{"compound": "Cd2OS", "space_group": "Pnma", "method": "PBE0-1/3", "computed energy band gap [eV]": 2.34}